[r2SCAN] tetragonal ScY₂ (space group I4/mmm): conventional cell volume (6 atoms) = 184.6 Å³
[r2SCAN] tetragonal Au₂CdSiTe₄ (space group I4̄2m): conventional cell volume = 494.0 Å³, number of atoms in the cell = 16
[r2SCAN] monoclinic MnTi₄Zr (space group C2/m): conventional cell volume (Z = 2) = 201.8 Å³
[r2SCAN+rVV10] trigonal BCl₂NSr (space group P321): conventional cell volume = 340.7 Å³, number of formula units Z = 3, volume per atom = 22.71 Å³
[PET-OMAD-S (machine-learned potential)] B1 IRb: conventional cell volume (Z = 4) = 388.2 Å³, volume per atom = 48.52 Å³
[PET-MAD-S 1.6 (machine-learned potential)] trigonal CNNb₂Ta₂ (space group P3̄m1): conventional cell volume (6 atoms) = 82.59 Å³
[PBEsol] CuAu-ordered Ga2SbAs (space group P-4m2): conventional cell volume = 102.2 Å³, number of formula units Z = 1
[r2SCAN] orthorhombic InPd₁₄Rh (space group Amm2): conventional cell volume (Z = 2) = 485.4 Å³, volume per atom = 15.17 Å³